{"compound": "FeO", "space_group": "I-4m2", "system": "start: HSE06", "method": "DFT (HSE06)", "Eg (HSE06 starting point for G₀W₀) [eV]": 1.43}